First-principles data

Crystal, Symmetry, Functional, a-axis plasma energy [eV], c-axis plasma frequency [eV]
Ca2RhAgN, "P4/mmm, No. 123", DFT (r2SCAN), 2.7, 7.1